Simulation summary

formula, method, conduction-band edge of the top layer above that of the bottom layer [eV]
PtSSe/palladium disulfide bilayer, r2SCAN+rVV10 with HSE06 band edges, 0.120